| Crystal | Symmetry | Method | Result |
|---|---|---|---|
| Ti2InC MAX phase | - | revTPSS | unit cell volume (Z = 2) 118.0 Å³ |
| trigonal GaAlBi2 | P3m1 | r2SCAN meta-GGA | conventional cell volume (4 atoms) 129.7 Å³ |
| tetragonal MgPd5Zn2 | I4/mmm | r2SCAN meta-GGA | unit cell volume (Z = 2) 233.3 Å³ |
| trigonal Mg2Pd3Ga | P-3m1 | DFT-LDA | unit cell volume 87.43 Å³; number of atoms in the cell 6 |
| Ti3ZnIn2 | P4/mmm | BEEF-vdW | cell volume 109.1 Å³; number of formula units Z 1 |
| Fr2CdTe2 | Ibam | r²SCAN+SOC | volume of the conventional unit cell (20 atoms) 962.6 Å³ |
| hexagonal GaSe | P-6m2 | optB86b-vdW | conventional cell volume 199.2 Å³; number of atoms in the cell 8 |
| orthorhombic InAlPSb | Pmm2 | HSE06 hybrid DFT | unit-cell volume 216.4 Å³; number of formula units Z 2 |
| monoclinic HfZr2N3 | P2_1/m | HSE06 hybrid DFT | unit cell volume (Z = 2) 141.2 Å³ |
| tetragonal SrAuZnGa2 | I-4m2 | HSE06 hybrid DFT | unit cell volume 211.7 Å³; number of atoms in the cell 10; volume per atom 21.17 Å³ |
| Fe7CoRh6 | R-3 | r2SCAN meta-GGA | unit cell volume (hexagonal axes, Z = 3) 551.0 Å³ |
| rhombohedral Rh(HF2)3 | R-3 | r²SCAN+rVV10 | unit-cell volume (hexagonal axes) 317.1 Å³; number of atoms in the cell 30 |
| trigonal KTlZnF6 | P-31c | r2SCAN meta-GGA | cell volume V 305.3 Å³; number of formula units Z 2; volume per atom 16.96 Å³ |
| trigonal Y2ErAuZn2 | P-3m1 | PET-OMat-S (machine-learned potential) | unit cell volume (6 atoms) 136.7 Å³; volume per atom 22.78 Å³ |
| tetragonal Al3Sb2As | I-4m2 | GGA-PBEsol | unit cell volume (Z = 2) 325.1 Å³ |
| trigonal HfSSe | P3m1 | MACE-MPA-0+D3(BJ) (machine-learned potential) | conventional cell volume 68.22 Å³; number of formula units Z 1 |